DFT results

DFT-r2SCAN gives SrGeRuO5 (space group C2/c, monoclinic) (for T = 300 K) a frequency below which heat is carried (50%) of 57 cm-1 and a frequency below which heat is carried (90%) of 204 cm-1.